Computed values

1. junction between BiAlO$_{3}$ and sodium antimonate on a (001) LaAl$_{0.5}$Ga$_{0.5}$O$_{3}$ substrate: a dielectric-dependent hybrid + spin-orbit coupling valence band discontinuity ΔE$_{v}$ (positive if higher in the first layer) 1.75 eV, theoretical bandgap of the first layer 2.57 eV, theoretical bandgap of the second layer 3.76 eV
2. BaYNiSe$_{3}$ (Cmcm): r²SCAN+rVV10 magnetization M 0.0 μB per atom
3. Sr$_{2}$NiZn (R3m): r²SCAN+rVV10 average volume per atom 31 A^3/atom
4. scheelite-type HoVO$_{4}$: r²SCAN magnitude of the O quadrupole coupling constant 1.93 MHz, highest NQR transition frequency for O 0.549 MHz